When the CaAg(010)/Y2SiO5(11-1) interface is calculated with r²SCAN+rVV10 (remark: this method failed a lab check: work of separation), the work of interfacial separation is 1.23 J/m2.